First-principles data

Formula, Symmetry, Functional, Result
Bi2Cu2HfO4Se2, I4/mmm, r2SCAN+SOC, valence-band spin-splitting energy 0.00 meV; α (VB spin splitting) 0.00 eV Å; conduction-electron spin splitting 0.00 meV; linear spin-splitting coefficient of the conduction band 0.00 eV Å
Rb3AcTa2O8, P-3m1, r2SCAN+SOC, valence-band spin-splitting energy 0.00 meV; α (VB spin splitting) 0.00 eV Å; conduction-electron spin splitting 0.00 meV; linear spin-splitting coefficient of the conduction band 0.00 eV Å
Fr3AuCl2, Immm, r2SCAN+SOC, valence-band spin-splitting energy 0.00 meV; α (VB spin splitting) 0.00 eV Å; conduction-electron spin splitting 0.00 meV; linear spin-splitting coefficient of the conduction band 0.00 eV Å
K4SnBr6, R-3c, r2SCAN+SOC, valence-band spin-splitting energy 0.00 meV; α (VB spin splitting) 0.00 eV Å; conduction-electron spin splitting 0.00 meV; linear spin-splitting coefficient of the conduction band 0.00 eV Å
Sr2CePtO6, C2/m, r2SCAN+SOC, valence-band spin-splitting energy 0.00 meV; α (VB spin splitting) 0.00 eV Å; conduction-electron spin splitting 0.00 meV; linear spin-splitting coefficient of the conduction band 0.00 eV Å
cesium tetraiodogallate, I4̄, r2SCAN+SOC, valence-band spin-splitting energy 0.00 meV; α (VB spin splitting) 0.06 eV Å; conduction-electron spin splitting 0.00 meV
Sn3B4O9, P21/c, r2SCAN+SOC, valence-band spin-splitting energy 0.00 meV; α (VB spin splitting) 0.00 eV Å; conduction-electron spin splitting 0.00 meV; linear spin-splitting coefficient of the conduction band 0.00 eV Å
Na₂SiN₂, Pbcn, r2SCAN+SOC, valence-band spin-splitting energy 0.00 meV; α (VB spin splitting) 0.00 eV Å; conduction-electron spin splitting 0.00 meV; linear spin-splitting coefficient of the conduction band 0.00 eV Å
KBaYB₆O₁₂, R3, r2SCAN+SOC, valence-band spin-splitting energy 8 meV; conduction-electron spin splitting 0.00 meV
C6H10N4, P21/c, r2SCAN+SOC, valence-band spin-splitting energy 0.00 meV; α (VB spin splitting) 0.00 eV Å; conduction-electron spin splitting 0.00 meV; linear spin-splitting coefficient of the conduction band 0.00 eV Å
Ag(NH₃)Br, P2₁/m, r2SCAN+SOC, valence-band spin-splitting energy 0.00 meV; α (VB spin splitting) 0.00 eV Å; conduction-electron spin splitting 0.00 meV; linear spin-splitting coefficient of the conduction band 0.00 eV Å
Bi3IrS6, P21/m, r2SCAN+SOC, valence-band spin-splitting energy 0.00 meV; α (VB spin splitting) 0.00 eV Å; conduction-electron spin splitting 0.00 meV; linear spin-splitting coefficient of the conduction band 0.00 eV Å